First-principles data

compound & space group & method & nearest-neighbour bond length d(Ag–In) [Å] & closest In–In contact distance [Å] & nearest-neighbour bond length d(Sr–Ag) [Å] & nearest-neighbour bond length d(Sr–In) [Å] \\
\hline
Sr3AgIn3 & C2/m, no. 12 & DFT-r2SCAN & 2.87 & 3.09 & 3.32 & 3.47 \\